Computed values

CaTaWC (Cmcm) | r²SCAN (remark: the magnetic order is undecided) | magnetic moment 0.05 μB/formula unit
MnAlSbO5 (Pbam, no. 55) | r2SCAN+U | magnetic moment 0.00 μB/formula unit
TbCuC2 (Amm2, no. 38) | HSE06 (remark: another spin order may be lower) | magnetic moment 6.08 μB/formula unit
Cu4B4S7 (C2, no. 5) | r²SCAN | magnetic moment 0.00 μB/formula unit
Ta55Sb8Se10 (C2, no. 5) | r²SCAN | magnetic moment 0.00 μB/formula unit
Ru3PtNi2 (P3m1, no. 156) | HSE06 (remark: another spin order may be lower) | magnetic moment 3.02 μB/formula unit
KLiWF6 (C2/c) | r2SCAN+U | magnetic moment 2.00 μB/formula unit
NdCdOBr3 (R-3m, no. 166) | r2SCAN+rVV10 (remark: 4f moments left out) | magnetic moment 0.00 μB/formula unit